Simulation summary

crystal & space group & case & method & remark & result \\
\hline
C15H13BrO4 & #2 & - & r2SCAN + spin-orbit coupling & - & valence spin splitting 0.00 meV; valence spin splitting coefficient α 0.00 eV Å; conduction spin splitting 0.00 meV; conduction spin splitting coefficient α 0.00 eV Å \\
Mo3Te2Se2S2 & #156 & - & r2SCAN+rVV10 & has imaginary modes & most imaginary phonon frequency -9 cm-1 \\
MgInAlTe4 & #82 & F_Te center, at the allowed chemical potentials that minimize its formation energy & r2SCAN+rVV10 with HSE06 band edges & further charges may be stable & formation energy with Fermi level at valence band top (charge +1) 0.87 eV; formation energy with Fermi level at valence band top (charge 0) 1.93 eV; formation energy with Fermi level at valence band top (charge -1) 2.97 eV \\
BaGe2O5 & Cmce & C on O's site, site 8f at 0 0.17 0.4 & r2SCAN with HSE06 band edges & - & zero phonon line (electron capture at charge +3) 1.98 eV; relaxation energy (electron capture at charge +3) 1.56 eV; mean phonon energy (electron capture at charge +3) 40 meV; lower bound on the Huang Rhys factor (electron capture at charge +3) 39.3; classical barrier to nonradiative capture (electron capture at charge +3) 0.03 eV \\
Na3AgO2 & Ibam & interstitial H & r2SCAN with HSE06 band edges & - & zero phonon line (hole capture at charge 0) 1.44 eV; relaxation energy (hole capture at charge 0) 0.82 eV; mean phonon energy (hole capture at charge 0) 52 meV; lower bound on the Huang Rhys factor (hole capture at charge 0) 15.7; classical barrier to nonradiative capture (hole capture at charge 0) 0.12 eV; emission peak if radiative (hole capture at charge 0) 0.62 eV \\
MgCu5Zn4 & P4/mmm & - & r2SCAN & - & interband ε2 (0.5 eV) 50; interband ε2 (0.75 eV) 16; interband ε2 (1 eV) 5.4; interband ε2 (1.25 eV) 2.7; interband ε2 (1.5 eV) 1.7; interband ε2 (2 eV) 1.2 \\
MgPdGa & #107 & - & HSE06 & - & calculated band gap 0.00 eV \\
Ca2IrCu & #38 & - & r2SCAN & - & resistivity times mean free path along worst axis 63.8 ×10⁻¹⁶ Ω m² \\
Pd3B & #62 & - & r2SCAN & - & mean phonon frequency (Pd) 144 cm-1; mean phonon frequency (B) 400 cm-1 \\
Ra3SrPo4 & #65 & - & r2SCAN+rVV10 & - & mean Bader charge (Ra) 1.40 e; mean Bader charge (Sr) 1.49 e; mean Bader charge (Po) -1.42 e \\
ZrCoNiIn & #216 & - & BEEF-vdW & - & net moment 0.30 μB/atom \\
HfTe & #187 & - & r2SCAN & - & bulk modulus 108 GPa \\